DFT results

- Mn3Fe4Co in Pmm2, no. 25: GGA-PBEsol (remark: doubtful) volume of the conventional unit cell 80.28 Å³, number of formula units Z 1
- Ga2B2AsBi3 in C2, no. 5: PET-OMAD-S (machine-learned potential) volume of the conventional unit cell (Z = 2) 371.3 Å³
- W3Cu in Immm, no. 71: r²SCAN volume of the conventional unit cell 120.4 Å³, number of atoms in the cell 8
- VSe2 in P-3m1, no. 164: PBE+D3(BJ) (remark: not the ground state) volume of the conventional unit cell (3 atoms) 56.37 Å³
- K3Tl(TeO3)2 in P-3, no. 147: r²SCAN volume of the conventional unit cell 245.5 Å³, number of formula units Z 1, volume per atom 20.46 Å³
- In6GaB3P4As6 in C2, no. 5: MACE-MPA-0 (machine-learned potential) volume of the conventional unit cell 905.8 Å³, number of atoms in the cell 40, volume per atom 22.65 Å³
- HfZrSi2O8 in I-4, no. 82: revTPSS volume of the conventional unit cell 235.8 Å³, number of formula units Z 2
- AgAl3 in I4/mmm: r²SCAN volume of the conventional unit cell 132.0 Å³, number of formula units Z 2